crystal  symmetry  theory  Tc (μ* = 0.10) [K]  Tc (μ* = 0.16) [K]
CrB-type ScSi  -  r2SCAN  0.00  0.00
PtSnSi  R-3m  PBEsol with spin–orbit coupling  2.8  1.4
Al4 Au3 Ga1 Y2  P-4m2, tetragonal  r2SCAN  0.66  0.12
C15 LuRh2  -  r2SCAN  0.16  0.00
Al2 Ba1 Ir1  Cmcm, orthorhombic  PBEsol with spin–orbit coupling  0.75  0.14